Simulation summary

monoclinic CoGaSn (C2/m, no. 12) / r2SCAN / shear modulus 57.5 GPa / modulus of elasticity in tension 145 GPa / Poisson ratio (ν) 0.26 / mass density 8.43 g/cc / bulk modulus B 97.9 GPa / Ranganathan–Ostoja-Starzewski anisotropy index 0.82
orthorhombic Na2UO2(P2O7) (Pna2_1, no. 33), native oxygen interstitial (O_i), in the growth that favours it most / r2SCAN with HSE06 band edges / formation energy (EF = Eg/2) 2.60 eV
orthorhombic Ca3Al2Si2 (Immm, no. 71) / r2SCAN / plasma frequency ωp 2.6 eV / vF,rms 0.52 ×10⁶ m/s / Allen–Dynes logarithmically averaged phonon energy 20 meV / α²F(ω)/ω-weighted RMS phonon energy 24 meV / product λ⟨ω²⟩ of electron-phonon coupling strength and mean-square phonon energy 140 meV² / phonon energy at which the cumulative electron-phonon coupling λ(ω) reaches half its total 21 meV
orthorhombic Ag2Ga (Cmcm, no. 63) / r2SCAN / minimum Ag–Ga interatomic distance 2.85 angstrom
tetragonal ordered Hf0.5Ti0.5O2 (I4_1md, no. 109), hole transport / HSE06 + spin-orbit coupling / (PF/τ)_max (300 K) 5.9 ×10¹⁰ W/(m K² s) / (PF/τ)_max (600 K) 16 ×10¹⁰ W/(m K² s) / (PF/τ)_max (900 K) 30 ×10¹⁰ W/(m K² s)
amorphous Sb53Se47 / r2SCAN+rVV10 (remark: a learned potential made the glass) / average Z*(Sb) 2.21 e / average Z*(Se) -2.49 e
rhombohedral NbSeBr (R3m, no. 160) / r2SCAN / energy above the ground-state hull 4 meV/atom / atomization energy per atom 4.53 eV per atom / mass density 5.72 g/cc
Sr3RhN3 (P63/m), (0001) surface, 10.5 Å film / r2SCAN / work function Φ 2.84 eV